crystal  symmetry  functional  remark  magnetic moment [μB per formula unit]
MoNiCuAl intermetallic  F-43m, no. 216  AM05+SOC  another spin order may be lower  0.60
barium cadmium lead phosphide (BaCdPbP2)  R-3m, no. 166  r²SCAN  -  0.00
cesium chromium sulfide (CsCrS2)  R-3m, no. 166  SCAN  other calculations of this phase find no net moment  3.0
Pt5Co4Pd intermetallic  P4/m, no. 83  LDA  another spin order may be lower  9.03
sodium lithium beryllium fluoride (NaLi3Be2F8)  Pmma, no. 51  r²SCAN  -  0.00
Lu2ScAu2  P4/mbm  r²SCAN  -  1.09
Al2SnSe4  Cccm  PBEsol  -  0.00
Hf3Co4Zn intermetallic  R-3m, no. 166  PBEsol  -  1.88
SmGd intermetallic  P63/mmc, no. 194  LDA  another spin order may be lower  14.52
tantalum palladium silicide (Ta5Pd4Si4)  I4/m, no. 87  PBE  -  0.00
GeMn2Te4  Pnma, no. 62  r²SCAN  -  0.00
thorium cadmium carbide (Th3Cd2C)  Cmmm, no. 65  r²SCAN  -  0.00